First-principles data

At the r²SCAN with HSE06 band edges level, K_Ba in Ba1 O8 P2 Zn2 [P2₁/c, #14] (remark: further charges may be stable) shows an unpaired-spin count for q = 0 of 1 and an unpaired-spin count for q = -1 of 0.00.

According to r2SCAN, lacunar spinel GaV4Se8 [F-43m] has a spectral reflectance R(λ) at 450 nm of 38 %, a spectral reflectance R(λ) at 550 nm of 41 %, a spectral reflectance R(λ) at 633 nm of 39 % and a spectral reflectance R(λ) at 650 nm of 40 %.

According to r²SCAN+U, O10 P2 Sr1 V2 [Fdd2, #43] (remark: the magnetic order is undecided) has a net magnetic moment μ of 0.1 μ_B/atom.

At the r2SCAN level, S4 Sn1 Zn2 [I4̄2m, #121] (evaluated at temperature T = 600 K) shows a 100 × F_cubic/F_harmonic at classical thermal displacements of 26, a percent of heat-carrying phonon scattering due to four-phonon processes of 18 and an off-diagonal contribution to lattice thermal conductivity in percent of 2.

At the HSE06 level, Cu1 K1 Nd2 S4 [Cmcm, #63] shows a formation energy from the elements of -1.8 eV atom⁻¹.

According to r2SCAN, Fe9 La2 Y1 [R3̄m, #166] has a formation energy from the elements of 0.1 eV atom⁻¹.

At the r²SCAN+U+rVV10 level, Sn2VF8 [C2/m] shows a calculated energy band gap of 1.5 eV.

According to r2SCAN, Lu1 Sb1 Zr1 [I4/mmm, #139] has an imaginary part of the interband dielectric function at 0.5 eV of 46, an imaginary part of the interband dielectric function at 0.75 eV of 44, an imaginary part of the interband dielectric function at 1 eV of 21, an imaginary part of the interband dielectric function at 1.25 eV of 14, an imaginary part of the interband dielectric function at 1.5 eV of 14 and an imaginary part of the interband dielectric function at 2 eV of 12.